First-principles data

crystal & symmetry & method & V_RPA [Å³/atom] \\
\hline
SrTh3Bi4 & Cmmm & the RPA on the volume (on r2SCAN's orbitals) & 33.98 \\